First-principles data

According to r2SCAN+rVV10, a V(110) coating on ZrO2(001) (tetragonal zirconia type) has a spacing of 1.29 Å.